DFT results

Calculations on K3Rh2IrSe6 in C2/m with r2SCAN yield an atomic volume of 22.9 Å³ per atom.
With optPBE-vdW, we obtain for Ge2Si3 in R3m an atomic volume of 21.8 Å³ per atom.
With r2SCAN, we obtain for CdRhF5 in C2/c an atomic volume of 14.3 Å³ per atom.
Calculations on CaMgGeSiN4 in P1 (superlattice period 2 + 2) with HSE06 yield an atomic volume of 11.9 Å³ per atom.